First-principles data

CrFeTi in Amm2, no. 38
functional: HSE06
computed band gap: 0.00 eV

reppiaite (H$_4$Mn$_5$O$_{12}$V$_2$)
functional: HSE06
computed band gap: 2.96 eV